Within rVV10, B2 CoAl (Pm-3m) (-1.5% biaxial strain in the (001) plane) is found to have a density of states N(E) averaged over approximately E<sub>F</sub> ± 0.2 eV of 0.440 states/eV per atom, an average v<sub>F</sub> of 2.840 10⁵ m/s, an orientationally averaged unscreened plasma frequency of 3.983 eV, a ħω_p,ab of 3.829 eV, a bare c-axis plasma frequency ω<sub>p</sub>,c of 4.273 eV and a ⟨ρλ⟩ (orientational average) of 15.93 10⁻¹⁶ Ω m². PtMg (P213) was studied in r²SCAN, where its computed electronic band gap equals 0.00 eV. Within r²SCAN, SrPt<sub>2</sub>Ge<sub>2</sub> (I4/mmm) is found to have a heat of formation of -0.79 eV atom⁻¹. Within GGA-PBEsol, rock-salt TiC (Fm-3m) (+0.8% biaxial strain in the (001) plane) is found to have a computed electronic band gap of 0.00 eV. Within vdW-DF3-opt2, orthorhombic RbCaF<sub>3</sub> is found to have a heat of formation of -3.63 eV atom⁻¹. ZrC (Fm-3m) (at the lattice parameters of TiC) was studied in WC, where its computed electronic band gap equals 0.00 eV. MgZrS<sub>2</sub> (P4/mmm) (wavelength: 633, thickness: 10) was studied in GGA-PBEsol, where its red–green coordinate a* equals 4, its b* (yellowness/blueness) equals 24, its CIELAB chroma equals 25, its flat-surface solar absorptance equals 37 %, its visible light transmittance of a film 10 nm thick equals 65 % and its width of the energy window where the principal components of Re ε differ in sign equals 0.00 eV. TiWO5 (C2) was studied in r²SCAN (remark: doubtful), where its harmonic average of the effective mass of holes over crystal directions equals 3.157 m0.